First-principles data

Ag1 Dy1 S4 Zr1 (Imma) by r2SCAN meta-GGA (remark: 4f levels left out) -> hull distance 0.0 meV/atom, ρ_calc 4.92 g/cm³
Ba3La3Ti4NbO18 (R3m) by r2SCAN meta-GGA -> hull distance 43 meV/atom, cohesive energy Ec 6.70 eV per atom, ρ_calc 6.23 g/cm³
Ac1 Ba1 P1 Se1 (R3m) by r2SCAN+rVV10 -> hull distance 65 meV/atom, cohesive energy Ec 5.08 eV per atom, ρ_calc 5.85 g/cm³, formation energy per atom including spin-orbit coupling -2.004 eV per atom
Br2 Cd1 F1 Rb1 (P21/m) by r2SCAN+rVV10 -> hull distance 41 meV/atom, cohesive energy Ec 3.05 eV per atom, ρ_calc 4.61 g/cm³